Q: What does r2SCAN+rVV10 give for La1 S1 Te1 (space group P4/nmm)?
A: The occupied Te 5p band centre relative to EF is -4.00 eV, the sulfur 3p occupation number per atom is 4.7 and the occupied S 3p band centre relative to EF is -3.75 eV.

Task: estimate the DFT (r2SCAN) result for Al1 Cu2 Pd1 Se4 (space group I-42m).
Answer: occupied Se 4p band centre relative to EF -3.53 eV

Task: estimate the r2SCAN+rVV10 result for Ba2 Pa1 Pd1 S5 (space group Cmc21).
Answer: occupied Pa 5f band centre relative to EF -2.00 eV, sulfur 3p occupation number per atom 4.8 and occupied S 3p band centre relative to EF -2.90 eV

Q: What does r2SCAN+rVV10 give for Y8AsP3Te4 (space group R-3m)?
A: The occupied P 3p band centre relative to EF is -3.38 eV, the tellurium 5s occupation number per atom is 1.6, the occupied Te 5s band centre relative to EF is -12.35 eV, the tellurium 5p occupation number per atom is 4.6 and the occupied Te 5p band centre relative to EF is -3.95 eV.

Q: What does DFT (r2SCAN) give for Cu3 Ge1 S3 Se1 (space group Cm)?
A: The occupied Se 4p band centre relative to EF is -3.49 eV, the sulfur 3p occupation number per atom is 4.7 and the occupied S 3p band centre relative to EF is -4.07 eV.

Q: What does DFT (r2SCAN) give for Al1 Cu2 Mn1 Se4 (space group I-4)?
A: The occupied Se 4p band centre relative to EF is -3.35 eV.

Task: estimate the r2SCAN+rVV10 result for Ba2 Ge1 Sb1 Se5 (space group Cmc21).
Answer: occupied Sb 5s band centre relative to EF -9.26 eV, antimony 5p occupation number per atom 2.4, selenium 4p occupation number per atom 4.8 and occupied Se 4p band centre relative to EF -3.18 eV

Task: estimate the r2SCAN+rVV10 result for Ba1 La2 Te3 (space group P-3m1).
Answer: occupied Te 5s band centre relative to EF -12.02 eV, tellurium 5p occupation number per atom 4.7 and occupied Te 5p band centre relative to EF -3.75 eV

Q: What does r2SCAN+U+rVV10 give for Br7 Cr1 In4 (space group C2/m)?
A: The occupied Br 4p band centre relative to EF is -3.34 eV.